First-principles data

Within r2SCAN, AlCo3 [Cmcm] is found to have an avg. Bader vol. (Co) of 13.3 Å3 and an avg. Bader vol. (Al) of 5.5 Å3.
Within r2SCAN, RhNdSi3 [I4mm] is found to have an avg. Bader vol. (Nd) of 18.7 Å3, an avg. Bader vol. (Rh) of 21.1 Å3 and an avg. Bader vol. (Si) of 16.0 Å3.
Within r2SCAN, Ti3Y2Si4 [P21/c] is found to have an avg. Bader vol. (Y) of 15.1 Å3, an avg. Bader vol. (Ti) of 11.7 Å3 and an avg. Bader vol. (Si) of 23.9 Å3.
RhMg3Y [P21/m] was studied in r2SCAN, where its avg. Bader vol. (Y) equals 17.8 Å3, its avg. Bader vol. (Mg) equals 15.6 Å3 and its avg. Bader vol. (Rh) equals 44.5 Å3.
Pr(ClO3)3·2H2O [P212121] was studied in r2SCAN+rVV10, where its avg. Bader vol. (Pr) equals 16.2 Å3, its avg. Bader vol. (H) equals 2.0 Å3, its avg. Bader vol. (Cl) equals 11.6 Å3 and its avg. Bader vol. (O) equals 15.4 Å3.
WNb3S6 [P6322] was studied in r2SCAN, where its avg. Bader vol. (Nb) equals 13.3 Å3, its avg. Bader vol. (W) equals 14.1 Å3 and its avg. Bader vol. (S) equals 20.6 Å3.
Within r2SCAN, Mn3Sc3Ge2Si [P-62m] is found to have an avg. Bader vol. (Sc) of 11.4 Å3, an avg. Bader vol. (Mn) of 15.2 Å3, an avg. Bader vol. (Ge) of 25.5 Å3 and an avg. Bader vol. (Si) of 21.4 Å3.
IrMoTaZr [F-43m] was studied in r2SCAN, where its avg. Bader vol. (Zr) equals 12.3 Å3, its avg. Bader vol. (Ta) equals 14.7 Å3, its avg. Bader vol. (Mo) equals 18.1 Å3 and its avg. Bader vol. (Ir) equals 22.9 Å3.
Within r2SCAN, Cu2ZnSiS4 [Pc] is found to have an avg. Bader vol. (Cu) of 13.7 Å3, an avg. Bader vol. (Zn) of 12.8 Å3, an avg. Bader vol. (Si) of 6.1 Å3 and an avg. Bader vol. (S) of 24.3 Å3.
Within r2SCAN+rVV10, Cd2Rb2Te2Se [C2/m] is found to have an avg. Bader vol. (Rb) of 30.6 Å3, an avg. Bader vol. (Cd) of 23.2 Å3, an avg. Bader vol. (Te) of 51.8 Å3 and an avg. Bader vol. (Se) of 39.4 Å3.
Ce2Cs2Se5 [Cmce] was studied in r2SCAN+rVV10, where its avg. Bader vol. (Cs) equals 37.9 Å3, its avg. Bader vol. (Ce) equals 19.3 Å3 and its avg. Bader vol. (Se) equals 33.3 Å3.
Mg3Rb4F10 [I4/mmm] was studied in r2SCAN, where its avg. Bader vol. (Rb) equals 22.5 Å3, its avg. Bader vol. (Mg) equals 4.6 Å3 and its avg. Bader vol. (F) equals 14.3 Å3.
Fr4FeSbCl12 [P4/mmm] was studied in r2SCAN+U+rVV10, where its avg. Bader vol. (Fr) equals 39.5 Å3, its avg. Bader vol. (Fe) equals 9.3 Å3, its avg. Bader vol. (Sb) equals 12.2 Å3 and its avg. Bader vol. (Cl) equals 31.2 Å3.
Within r2SCAN, Al3NiCo2Zr3 [P-62m] is found to have an avg. Bader vol. (Zr) of 14.3 Å3, an avg. Bader vol. (Co) of 20.4 Å3, an avg. Bader vol. (Ni) of 24.0 Å3 and an avg. Bader vol. (Al) of 11.3 Å3.
Au2PdIrBa8 [P2/m] was studied in r2SCAN, where its avg. Bader vol. (Ba) equals 43.0 Å3, its avg. Bader vol. (Ir) equals 49.0 Å3, its avg. Bader vol. (Pd) equals 49.2 Å3 and its avg. Bader vol. (Au) equals 54.1 Å3.
ReTeSeCl4 [I-4] was studied in r2SCAN+rVV10, where its avg. Bader vol. (Re) equals 14.0 Å3, its avg. Bader vol. (Te) equals 24.7 Å3, its avg. Bader vol. (Se) equals 24.4 Å3 and its avg. Bader vol. (Cl) equals 31.1 Å3.
MgLi3K3I8 [R-3m] was studied in r2SCAN+rVV10, where its avg. Bader vol. (K) equals 22.3 Å3, its avg. Bader vol. (Li) equals 4.4 Å3, its avg. Bader vol. (Mg) equals 6.8 Å3 and its avg. Bader vol. (I) equals 53.6 Å3.